Crystal, Space group, Case, Method, Mean electron velocity over the first 50 nm of travel (E = 100 kV/cm) [10⁷ cm/s], Monte Carlo electron mobility along the field [cm²/Vs]
monoclinic Cd4InGaAs2S4, Cm, "bands: hse06, direction: fastest, kelvin: 300, field: 100, length: 50", ensemble Monte Carlo (on r²SCAN's valleys corrected by HSE06), 3.76, 1500